Calculated properties

[r²SCAN] monoclinic Sc8As4S3 (1 1 0) in C2/m, terminated by 3 Sc (out of 4 Sc), with As2S2 beneath and, on the other side, terminated by Sc (out of 4 Sc), with As2S beneath: mean surface energy = 1.44 J/m², mean tensile surface stress averaged over directions = -0.5 N/m
[r²SCAN] rhombohedral Sc2SeS (0001) in R3m, Sc-terminated, with S beneath and, on the other side, Se-terminated, with Sc beneath: mean surface energy = 1.48 J/m², mean tensile surface stress averaged over directions = 0.2 N/m
[r²SCAN] orthorhombic Mg6In5Sn (0 1 1) in Immm, Mg-terminated, with Sn beneath and, on the other side, In-terminated, with Mg, In, Mg, In, Mg, In, Mg and In beneath: mean surface energy = 0.70 J/m², mean tensile surface stress averaged over directions = 0.7 N/m
[r²SCAN+rVV10] tetragonal Ag2MnAlSe4 (1 0 1) in I-4, terminated by a half-occupied layer of Ag, with Se and Mn beneath and, on the other side, terminated by a half-occupied layer of Ag, with Se beneath: mean surface energy = 0.56 J/m², mean tensile surface stress averaged over directions = 0.0 N/m
[r²SCAN] orthorhombic Y4PdAu3 (0 1 1) in Pmm2, Au-terminated, with Y, Y, Au and Pd beneath and, on the other side, Au-terminated, with Y beneath: mean surface energy = 1.38 J/m², mean tensile surface stress averaged over directions = 0.4 N/m
[r²SCAN] BaAg2GaSn in Imm2, (011) surface, ending in half a plane of Ba over Ag and, on the other side, ending in half a plane of Ba over Sn: mean surface energy = 0.79 J/m², mean tensile surface stress averaged over directions = 0.7 N/m
[r²SCAN] tetragonal Zr2Au2In (1 0 0) in P4/mbm, In-terminated, with Au beneath and, on the other side, Au-terminated, with Zr beneath: mean surface energy = 1.53 J/m², mean tensile surface stress averaged over directions = 3.0 N/m
[r²SCAN] Ba3GaO5 in I4/mcm, (110) surface, ending in half a plane of O over Ba and, on the other side, ending in half a plane of O over Ba2Ga2O4: mean surface energy = 0.68 J/m², mean tensile surface stress averaged over directions = -0.1 N/m